Simulation summary

Q: What does r2SCAN give for the (100) LaNiBi surface [F4̄3m] (Ni-terminated, with LaBi beneath and, on the other side, LaBi-terminated, with Ni beneath)?
A: The γ_avg is 0.87 J/m2, the energy of occupied surface states above the valence band maximum is 0.24 eV, the bulk CBM minus lowest unoccupied surface-state energy is 0.15 eV and the mean direction-averaged surface stress (tensile positive) is -0.3 N/m.

Q: What does r2SCAN give for the (01-12) surface of Cs2NaAl3F12 [R-3m] (ending in 2 F over F and, on the other side, ending in Cs over 2 F)?
A: The γ_avg is 0.58 J/m2, the energy of occupied surface states above the valence band maximum is 0.60 eV and the mean direction-averaged surface stress (tensile positive) is 0.2 N/m.

Q: What does r2SCAN give for the (001) surface of RhPS [Pca21] (ending in P over Rh and, on the other side, ending in S over Rh)?
A: The γ_avg is 1.44 J/m2 and the mean direction-averaged surface stress (tensile positive) is 0.3 N/m.

Task: estimate the r2SCAN result for the (112) surface of Ca2AuGa7 [P4mm] (ending in 2 Ga over Ca2Ga4 and, on the other side, ending in AuGa over Ca2Ga4).
Answer: γ_avg 0.77 J/m2 and mean direction-averaged surface stress (tensile positive) 1.7 N/m

Q: What does r2SCAN give for a (100) slab of CsVO₂(SeO₃) [P2₁] (O-terminated, with O and Se beneath and, on the other side, O-terminated, with O beneath)?
A: The γ_avg is 0.24 J/m2, the energy of occupied surface states above the valence band maximum is 0.32 eV and the mean direction-averaged surface stress (tensile positive) is 0.2 N/m.

Task: estimate the r2SCAN result for the (0001) Mo₃N₂ surface [R3̄m] (Mo-terminated, with N beneath and, on the other side, N-terminated, with Mo beneath).
Answer: γ_avg 3.23 J/m2 and mean direction-averaged surface stress (tensile positive) -4.4 N/m

Q: What does r2SCAN give for the (10-11) surface of Nb2NiAl3 [P63/mmc] (ending in 2 Al over Ni and, on the other side, ending in Nb over NbAl)?
A: The γ_avg is 2.44 J/m2 and the mean direction-averaged surface stress (tensile positive) is 2.4 N/m.

Task: estimate the r2SCAN result for the (001) Y₂Co₃Al₉ surface [Cmcm] (Y₂Al₃-terminated, with 2 Al beneath and, on the other side, terminated by 2 Al, with Al beneath).
Answer: γ_avg 1.75 J/m2 and mean direction-averaged surface stress (tensile positive) 1.4 N/m

Task: estimate the r2SCAN result for the (010) MgZrZnGa surface [Pmmm] (MgGa-terminated, with ZrZn beneath and, on the other side, ZrZn-terminated, with MgGa beneath).
Answer: γ_avg 1.58 J/m2 and mean direction-averaged surface stress (tensile positive) 1.7 N/m

Q: What does r2SCAN give for the (100) surface of Fe2NiSi [F-43m] (ending in FeNi over FeSi and, on the other side, ending in FeSi over FeNi)?
A: The γ_avg is 2.51 J/m2 and the mean direction-averaged surface stress (tensile positive) is 2.8 N/m.

Task: estimate the r2SCAN result for the (011) Y₅ScIn₆ surface [Immm] (Y-terminated, with In, Y and In beneath and, on the other side, In-terminated, with Y beneath).
Answer: γ_avg 1.12 J/m2 and mean direction-averaged surface stress (tensile positive) 0.7 N/m

Task: estimate the r2SCAN result for the (110) Nb₅GaSb₂ surface [I4/mcm] (terminated by 2 Nb, with Sb beneath and, on the other side, Nb₂Sb₂-terminated, with 2 Nb beneath).
Answer: γ_avg 1.85 J/m2 and mean direction-averaged surface stress (tensile positive) 3.0 N/m